First-principles data

formula, symmetry, case, method, remark, result
Ba2TiSe3S, "Immm, no. 71", -, r2SCAN+rVV10, -, real part of the dielectric function at 633 nm 4.8; dielectric loss factor ε″ at 633 nm wavelength 12
Na2Ca2NpO6, "C2/m, no. 12", -, r²SCAN, -, Np local moment 1.01 μ_B
film of amorphous AlInO3 on GaN, -, -, dielectric-dependent PBE0, a learned potential made the glass, calculated Eg (insulator) 4.252 eV
Y3Ni2Ge3, "Cmcm, no. 63", "(001) face, top layer YGe, then Y and, on the other side, top layer Y, then Ni", r²SCAN, -, surface energy averaged over both terminations 1.23 J/m^2; mean tensile surface stress averaged over in-plane directions 1.2 N/m
Zn2SeS, "P-4m2, no. 115", -, GGA-PBEsol, -, highest Γ-point phonon frequency of the simulation cell 301.6 cm⁻¹; mixing energy relative to ZnS and ZnSe in the F-43m structure 9.871 meV per atom
Zn2WMoN4, "P-6m2, no. 187", -, r²SCAN, -, largest ωLO among the polar modes 737 cm⁻¹
V2RhGa, "P4/mmm, no. 123", -, r²SCAN, -, Rh–Ga nearest-neighbor distance 2.58 Å; smallest vanadium–vanadium separation d_min 2.58 Å
bixbyite In2O3, Ia-3, interstitial F next to interstitial F, HSE, F_i–F_i(+1) can rearrange into a lower defect; F_i–F_i can rearrange into a lower defect; F_i(+1) can rearrange into a lower defect; F_i can rearrange into a lower defect, "complex binding energy (F_i⁰ + F_i¹⁺ ⇌ (F_i–F_i)¹⁺, energy cost of separating the pair) 0.12 eV"